Calculated properties

When cubic titanium nickel telluride TiNi4Te [F-43m] is calculated with DFT (r2SCAN), the density is 8.71 g/cm³, the energy above competing phases is 295 meV/atom, the cohesive energy is 4.35 eV/atom and the states at Fermi level is 0.47 per eV per atom.

When triclinic lithium aluminum titanium oxide Li6Al2TiO8 [P-1] is calculated with DFT (r2SCAN), the density is 2.60 g/cm³, the energy above competing phases is 43 meV/atom and the cohesive energy is 5.31 eV/atom.